Computed values

| crystal | space group | theory | remark | result |
|---|---|---|---|---|
| L12 Pd₃Fe | - | DFT-PBE | - | volume of the conventional unit cell (4 atoms) 58.78 Å³; volume per atom 14.70 Å³ |
| macedonite (PbTiO₃) | - | DFT (LDA) | doubtful: it relaxed to a cell whose proportions differ from the given one's by over 8% | unit cell volume (Z = 1) 59.74 Å³ |
| BaMn₄InO₇ | F-43m, no. 216 | DFT (r2SCAN) | - | volume of the unit cell 733.7 Å³; number of atoms in the cell 52 |
| In4Ga2NPSb4 | Pmm2 | hybrid DFT (HSE06) | - | cell volume V (Z = 1) 328.2 Å³; volume per atom 27.35 Å³ |
| NiCuMg | P3m1, no. 156 | WC | - | cell volume (6 atoms) 77.67 Å³; volume per atom 12.94 Å³ |
| Cu4BeZnGe2Se6Te2 | Pm | DFT (r2SCAN) | - | volume of the conventional unit cell (Z = 1) 357.6 Å³ |
| Mo2Ag2CuAl3 | P4mm | DFT-PBEsol | - | conventional cell volume (8 atoms) 119.6 Å³ |
| HfGeSi₄N₈ | I-4, no. 82 | PET-OMat-S (machine-learned potential) | - | cell volume 307.0 Å³; number of atoms in the cell 28 |
| pyrite-type ZnS₂ | - | vdW-DF2 | - | cell volume V (12 atoms) 237.2 Å³; volume per atom 19.77 Å³ |
| La₅YAu₄Li₂ | I4mm, no. 107 | hybrid DFT (HSE06) | - | unit cell volume 661.3 Å³; number of formula units Z 2 |
| Ta5Pd | P-1 | PET-OMat-S (machine-learned potential) | - | volume of the conventional unit cell 106.6 Å³; number of formula units Z 1 |
| ZrAuIn | F-43m | DFT (r2SCAN) | - | conventional cell volume (12 atoms) 270.5 Å³ |
| TaWGeSi₃ | P4mm, no. 99 | BEEF-vdW | - | unit-cell volume (6 atoms) 87.46 Å³; volume per atom 14.58 Å³ |
| RbHfF₅ | P2₁/c, no. 14 | r2SCAN+rVV10 | - | unit cell volume (Z = 4) 409.1 Å³ |
| PdAg₂Sn | Fm-3m, no. 225 | RPBE | - | unit cell volume 306.4 Å³; number of formula units Z 4 |
| LaVNiP₂ | I-4m2, no. 119 | PET-OMat-S (machine-learned potential) | - | volume of the conventional unit cell (Z = 2) 172.8 Å³ |
| NiBi2SnO6 | R3 | DFT-PBEsol | - | cell volume (hexagonal axes, Z = 3) 388.9 Å³; volume per atom 12.96 Å³ |
| Sc₄Bi₃S | Cmmm, no. 65 | DFT-PBEsol | - | unit-cell volume (16 atoms) 381.4 Å³ |
| CdAgCu | I4mm, no. 107 | PET-OMAD-S (machine-learned potential) | doubtful: it relaxed to a cell whose proportions differ from the given one's by over 8% | conventional cell volume 94.71 Å³; number of atoms in the cell 6 |
| Sc2IrGa8 | P4/mmm | DFT (r2SCAN) | - | cell volume (Z = 1) 186.7 Å³; volume per atom 16.97 Å³ |
| AlTiTaN₄ | Pmma, no. 51 | DFT (r2SCAN) | - | volume of the unit cell 152.2 Å³; number of atoms in the cell 14; volume per atom 10.87 Å³ |
| TbPbSn2 | P4/mmm | r2SCAN+rVV10 | - | volume of the unit cell (4 atoms) 106.0 Å³ |
| MgLa2SnO6 | R-3 | optPBE-vdW | - | unit cell volume (hexagonal axes) 398.3 Å³; number of atoms in the cell 30; volume per atom 13.28 Å³ |
| L12 TiRh₃ | - | HSE03 | - | unit cell volume (4 atoms) 55.12 Å³; volume per atom 13.78 Å³ |